At the r²SCAN level, rhombohedral strontium monouranate shows a mean Bader basin volume (Sr) of 15.7 Å³, a mean Bader basin volume (U) of 13.8 Å³ and a mean Bader basin volume (O) of 13.2 Å³.